Calculated properties

Ba₆PtAgAu₂ (space group R3) | r2SCAN | formation energy per atom -0.57 eV atom⁻¹
Er₂RuIr (space group Fm3̄m) | r2SCAN | formation energy per atom -0.76 eV atom⁻¹
BaSc₂Ge₂ (space group I4/mmm) | r2SCAN+rVV10 | formation energy per atom -0.77 eV atom⁻¹
NdZnAl (space group P6̄2m) | r2SCAN (remark: doubtful: it includes the strain energy of another functional's geometry) | formation energy per atom -0.43 eV atom⁻¹